Computed values

Ba6Pd5O15 (#5)
functional: r2SCAN
atomic volume: 15.4 Å^3/atom